DFT results

crystal, symmetry, case, method, remark, result
Ag3CrF7, Cm, -, r2SCAN, -, shortest Cr–F distance 1.86 angstrom; shortest Ag–F distance 2.14 angstrom
LuB2C2, P4/mbm, "(100) facet, outermost layer a half-occupied layer of Lu, subsurface B", r2SCAN, -, surface formation energy 2.35 J m-2
Ag3SbS4, I-42m, conduction electrons, r2SCAN+SOC, "The undoped crystal's own electrons and holes change the coefficient by 10 μV/K or more up to 10¹⁸ per cm³ at 600 K and up to 10¹⁹ at 900 K, and the second set's often at heavier doping and lower temperature too. Those values hang on the gap, and on giving electrons and holes the same relaxation time. r2SCAN usually makes a gap too narrow. HSE06 gives these bands a gap of 1.16 eV", thermopower S with 1e+18 carriers/cm³ at 900 K -184 μV/K; thermopower S with 1e+19 carriers/cm³ at 900 K -199 μV/K; thermopower S with 1e+20 carriers/cm³ at 900 K -108 μV/K
SrAs2O6, P63/mcm, point defect F_{O}, the study of a defect in HSE06 (on r2SCAN's structures), -, HSE06 defect acceptor level above the VBM 4.47 eV; HSE06-calculated depth ΔE of the deepest defect level from the closer of Ec and Ev 1.10 eV; HSE06 dopant donor ionization energy EC − ED 1.10 eV
Ca3Cu2Zn2P4, P-3m1, -, HSE06, -, optical dielectric constant 9.48; index of refraction 3.08; birefringence 0.182; below-gap reflectance 0.260; electronic polarisability 36.1 Å³ per formula unit
TiVPd4, C2/m, -, PBEsol, -, "lattice parameter a 4.639 angstrom; cell parameter along the b axis 8.318 angstrom; length of lattice vector c 4.639 angstrom; density ρ 10.17 g cm⁻³; mean distance to the closest neighbouring atom 2.682 angstrom; ∠(a, c) of the conventional cell 106.9 degrees"
MgHf2O5, Cmcm, "point defect Cl_{O}, site 4c at 0 0.77 0.25", HSE06, further charges may be stable, (0/+) CTL above the VBM 5.40 eV; (0/+) CTL below the CBM 1.05 eV; (-/0) CTL above the VBM 5.91 eV; (-/0) CTL below the CBM 0.55 eV
CsRbIn2Cl8, I-4, -, r2SCAN+SOC, -, valence-band spin splitting 0.00 meV; conduction-band spin splitting 0.00 meV
Co21Ga2B6, Fm-3m, at 600 K, r2SCAN, -, cubic-to-harmonic force ratio in percent at classical thermal displacements 25; four-phonon percentage of the total scattering rate of heat-carrying phonons 14; percentage contribution of tunneling to thermal conductivity 22
Y6MnSn2, P-62m, -, r2SCAN+SOC, -, magneto-crystalline anisotropy energy density K_MCA 0.073 MJ/m³; magnetocrystalline anisotropy energy 0.12 meV per magnetic atom
Y4PtIn12, Im-3m, -, r2SCAN, -, "bare plasma frequency ωpl 3.03 eV; vF,rms 6.02 ×10⁵ m/s; λ × ρ0 35.0 ×10⁻¹⁶ Ω m²"
Zr4Co4Ge7, I4/mmm, -, r2SCAN, -, shear modulus 99.7 GPa; Young's modulus 245 GPa; transverse contraction ratio 0.23; density ρ 8.11 g cm⁻³; bulk modulus B 151 GPa